MACE-MPA-0 (machine-learned potential) predicts that CsCl-type RuTi has a cell volume V (Z = 1) of 29.13 Å³.
PBE predicts that IrLaRbO4 (space group I4mm) has a cell volume V (Z = 2) of 203.4 Å³.
r²SCAN gives VHfMgN3 (space group C2/m) a cell volume V (Z = 4) of 247.4 Å³.
PBEsol predicts that CdAl2Pd3Y3 (space group Amm2) has a cell volume V (Z = 2) of 357.8 Å³.